DFT results

- kesterite-type CZTSe, +1% (100) biaxial strain, out-of-plane dimension fixed: PET-OMat-S (machine-learned potential) lowest optical phonon frequency at Γ (imaginary shown as negative) 59.45 1/cm
- LaBi2O4Br in P4/mmm, tetragonal: GGA-PBEsol lowest optical phonon frequency at Γ (imaginary shown as negative) 53.36 1/cm
- CaYCo2Ge2 in P-3m1, trigonal: GGA-PBEsol lowest optical phonon frequency at Γ (imaginary shown as negative) 103.4 1/cm
- CaAl2Ge2 in P-3m1: GGA-PBEsol lowest optical phonon frequency at Γ (imaginary shown as negative) 89.66 1/cm
- InGa2BP4 in R3m, +1% biaxial strain in the (0001) plane: GGA-PBEsol lowest optical phonon frequency at Γ (imaginary shown as negative) 50.54 1/cm
- NiCu2In4 in R-3m, rhombohedral, (0001) plane strained biaxially by +3%: r²SCAN lowest optical phonon frequency at Γ (imaginary shown as negative) 63.68 1/cm
- thallous iodate in R3m, rhombohedral: r²SCAN lowest optical phonon frequency at Γ (imaginary shown as negative) 44.04 1/cm
- NaLiNb2S4 in P-3m1, trigonal: GGA-PBEsol lowest optical phonon frequency at Γ (imaginary shown as negative) 57.42 1/cm, mean electronic dielectric constant ε∞ 11.47, mean long-wavelength refractive index 3.388